Calculated properties

PBEsol gives CdPb$_{3}$Te$_{4}$ (P$\bar{4}$3m) (lattice fixed to that of Pb$_{3}$ZnTe$_{4}$) a calculated band-gap energy of 0.00 eV.